{"compound": "Ir2PtNi", "space_group": "Pmm2", "method": "DFT-r2SCAN", "volume of the conventional unit cell (Z = 1) [Å³]": 54.59}